DFT results

Hf-Nb-Mg-In compound Hf4Nb4MgIn (space group No. 65) by PET-OMat-S (machine-learned potential) => volume of the conventional unit cell 409.3 Å³, number of formula units Z 2, volume per atom 20.47 Å³
Ga3AlNP3 (space group Amm2) by SevenNet-0 (machine-learned potential) => volume of the unit cell 292.5 Å³, number of formula units Z 2
HgTe (space group F-43m) by rSCAN => volume of the unit cell (Z = 4) 285.5 Å³, volume per atom 35.69 Å³
Nb-V-Mo compound Nb4VMo (space group No. 164) by MACE-MPA-0 (machine-learned potential) => volume of the conventional unit cell 102.4 Å³, number of formula units Z 1, volume per atom 17.07 Å³
beta-NaS (space group No. 194) by DFT-LDA => volume of the unit cell (8 atoms) 162.9 Å³
magnesium beryllium telluride Mg2BeTe3 (space group No. 9) by HSE06 hybrid DFT => volume of the conventional unit cell 707.4 Å³, number of atoms in the cell 24
Cs4TeSe (space group No. 123) by r2SCAN+rVV10 => cell volume 320.5 Å³, number of atoms in the cell 6
cotunnite (PbCl2) (space group No. 62) by MS2 => cell volume V 316.9 Å³, number of formula units Z 4
Ca-La-Ni compound Ca3La3Ni4 (space group No. 38) by r2SCAN meta-GGA => volume of the conventional unit cell (20 atoms) 498.6 Å³
Pb2GeSn (space group No. 156) by PET-OMAD-S (machine-learned potential) => volume of the conventional unit cell 139.3 Å³, number of atoms in the cell 4, volume per atom 34.84 Å³
molybdenum carbide MoC (space group No. 216) by SevenNet-0 (machine-learned potential) => volume of the unit cell 103.6 Å³, number of atoms in the cell 8, volume per atom 12.95 Å³
W-Mo compound WMo (space group No. 166) by DFT (PBEsol) => volume of the unit cell (hexagonal axes) 95.67 Å³, number of formula units Z 3
barium strontium tin oxide Ba4SrSn5O15 (space group No. 123) by r2SCAN meta-GGA => unit cell volume 349.2 Å³, number of atoms in the cell 25
lithium tantalum niobium oxide Li2TaNbO6 (space group No. 1) by r2SCAN+D3(BJ) => unit cell volume 120.5 Å³, number of formula units Z 1
Sc3SiC (space group No. 221) by r2SCAN meta-GGA => cell volume 86.30 Å³, number of formula units Z 1
calcium manganese rhenium selenide Ca3MnReSe7 (space group No. 107) by DFT (PBEsol) => unit cell volume (Z = 2) 579.0 Å³, volume per atom 24.12 Å³
H-phase AlTi2N by DFT (PBE) => unit-cell volume (Z = 2) 105.9 Å³
Tl2LaCeSe4 (space group P2/m) by r2SCAN+rVV10 => volume of the unit cell 250.8 Å³, number of formula units Z 1
Ge2CO6 (space group C222) by DFT (PBEsol) => unit cell volume (18 atoms) 235.6 Å³
calcium copper antimonide CaCuSb (space group No. 194) by PET-MAD-S 1.6 (machine-learned potential) => conventional cell volume (Z = 2) 140.5 Å³, volume per atom 23.42 Å³
hafnium titanium nitride HfTiN2 (space group No. 123) by r2SCAN+rVV10 => unit cell volume 42.40 Å³, number of formula units Z 1
Ge4SSe2Te (space group No. 6) by rev-vdW-DF2 => unit cell volume 193.1 Å³, number of formula units Z 1
rock-salt ZrC (space group No. 225) by r2SCAN meta-GGA => unit cell volume (Z = 4) 104.6 Å³, volume per atom 13.08 Å³
Ta-Mo-Re compound Ta3Mo4Re (space group No. 123) by r2SCAN meta-GGA => volume of the conventional unit cell (Z = 1) 130.2 Å³, volume per atom 16.28 Å³
δ-Al3Ni2 by r2SCAN meta-GGA => unit cell volume 67.57 Å³, number of atoms in the cell 5
Mg22Li2N7F25 (space group No. 25) by r2SCAN+rVV10 => unit cell volume 590.2 Å³, number of atoms in the cell 56, volume per atom 10.54 Å³
Lu-Tc-Ag compound Lu2TcAg (space group No. 123) by r2SCAN meta-GGA => cell volume V 81.56 Å³, number of atoms in the cell 4
magnesium silver gallium selenide MgAgGaSe3 (space group No. 8) by DFT (PBEsol) => volume of the unit cell (Z = 2) 299.9 Å³
TiSnO4 (space group C2) by DFT (PBEsol) => conventional cell volume 565.6 Å³, number of formula units Z 4
MgCdZnTe3 (space group R3m) by SevenNet-l3i5+D3(BJ) (machine-learned potential) => volume of the conventional unit cell (hexagonal axes, Z = 3) 576.7 Å³
rhodium rhenium arsenide Rh3ReAs4 (space group No. 6) by DFT (PBEsol) => unit cell volume 123.0 Å³, number of atoms in the cell 8
Fe6AlIn3Si6 (space group P1) by SevenNet-0 (machine-learned potential) => cell volume 216.9 Å³, number of formula units Z 1